Formula; Space group; Method; Calculated smallest same-k valence-to-conduction gap with SOC [eV]; experiment
TaAlO₄; Pnc2, orthorhombic; DFT-r2SCAN; 4.26; -
HfK₂F₆; C2/c, monoclinic; DFT-r2SCAN; 7.25; -
Mg₅Te₄Se; P3m1, trigonal; r2SCAN+rVV10; 2.18; -
Cs6Au3ICl2; C2/m; r2SCAN+rVV10; 3.16; -
RbSbO₂; C2/c, monoclinic; DFT-r2SCAN; 2.56; -
AuLa₃SiS₇; P6₃, hexagonal; DFT-r2SCAN; 1.87; -
Tl₆Si₂O₇; P-3, trigonal; DFT-r2SCAN; 1.69; -
Ta2CoIrGe2; Pm; DFT-r2SCAN; 1.15; -
Hg9(AsO4)4; R3c; DFT-r2SCAN; 2.30; -
HgTl₄Br₆; P4/mnc, tetragonal; r2SCAN+rVV10; 1.92; -
La₂H₂I₃Cl; P3m1, trigonal; r2SCAN+rVV10; 3.32; -
LaAsTe; Pnma, orthorhombic; r2SCAN+rVV10; 0.23; -
Pt2In14Ga3O8F15; R-3; DFT-r2SCAN; 2.50; -
In₂Pd₂TiHfLi₂; P-4m2, tetragonal; DFT-r2SCAN; 0.82; -
paraelectric Nb₂Bi₂PbO₉; -; DFT-r2SCAN; 2.68; -
PaAlBaO₅; C2/c, monoclinic; DFT-r2SCAN; 3.48; -
LiRaPO4; P31c; DFT-r2SCAN; 4.92; -
freieslebenite PbAgSbS₃; -; DFT-r2SCAN; 0.73; band gap 1.5 eV (freieslebenite)
InIrSe3; C2/m; DFT-r2SCAN; 0.98; -
C₁₂H₁₈N₄O₆U; P-1, triclinic; r2SCAN+rVV10; 1.89; -
V₂Bi₄O₁₁; P2₁/c, monoclinic; DFT-r2SCAN; 2.63; -
PaBeCsS₄; P2₁/m, monoclinic; r2SCAN+rVV10; 1.13; -
C₈H₁₆Cl₂O₂Pt; C2/c, monoclinic; r2SCAN+rVV10; 3.05; -
Ba5Bi5O13; C2; DFT-r2SCAN; 0.63; -
Al₂Co₂Fe₂TiHf; P-4m2, tetragonal; DFT-r2SCAN; 0.40; -
Ag₂RbSbS₄; I-42m, tetragonal; r2SCAN+rVV10; 1.45; -
BeHgTe₂; P-4m2, tetragonal; r2SCAN+rVV10; 0.87; -
Hf₆Ag₇F₃₁; R-3, rhombohedral; DFT-r2SCAN; 3.15; -
CsTlSeO3; P-3m1; DFT-r2SCAN; 2.96; -